DFT results

DFT-r2SCAN gives SrZnSn intermetallic [P6$_3$/mmc] a convex hull distance ΔE$_{hull}$ of 0.0 meV/atom, a crystal binding energy relative to isolated atoms of 2.80 eV atom⁻¹, a total DOS at the Fermi energy of 0.13 per eV per atom, an unenhanced Sommerfeld coefficient γ of 0.93 mJ/(mol K²), a calculated density of 5.33 g cm⁻³ and an E$_{form}$ (SOC) of -0.621 eV atom⁻¹. DFT-r2SCAN gives CrPd$_6$Au$_5$ intermetallic [P2/m] a convex hull distance ΔE$_{hull}$ of 15 meV/atom, a crystal binding energy relative to isolated atoms of 3.89 eV atom⁻¹, a total DOS at the Fermi energy of 0.72 per eV per atom, an unenhanced Sommerfeld coefficient γ of 20.3 mJ/(mol K²), a calculated density of 14.54 g cm⁻³ and an E$_{form}$ (SOC) of -0.131 eV atom⁻¹.